Na2O6TcW in P2_1/m by r2SCAN+rVV10 => conventional cell volume (Z = 2) 222.2 Å³
ordered AlP0.875As0.125 in R3m by GFN1-xTB (tight binding) => unit-cell volume (hexagonal axes, 48 atoms) 1031 Å³
TaNbGa6 in Cmme by PBE => volume of the conventional unit cell 515.8 Å³, number of formula units Z 4
AlCuScZn in F-43m by PBEsol => unit-cell volume (16 atoms) 240.1 Å³
Br4ClO3Y in Pc by r2SCAN+rVV10 => unit cell volume (Z = 2) 415.3 Å³, volume per atom 23.07 Å³
B2 InLa by PBEsol => unit cell volume 59.08 Å³, number of formula units Z 1
cubic perovskite SRO by WC => volume of the unit cell (Z = 1) 60.53 Å³
GeHfV in I4/mmm by r2SCAN => cell volume V (Z = 4) 199.4 Å³, volume per atom 16.62 Å³
NiPt5 in C2/m by r2SCAN => unit cell volume (12 atoms) 176.9 Å³, volume per atom 14.74 Å³
Hf5Zn in P4/mmm by WC => cell volume 121.0 Å³, number of atoms in the cell 6
wurtzite lanthanum nitride in P6_3mc by r2SCAN => conventional cell volume (4 atoms) 87.68 Å³
C8PbSi7 in P3m1 by SevenNet-0 (machine-learned potential) => unit-cell volume 181.7 Å³, number of formula units Z 1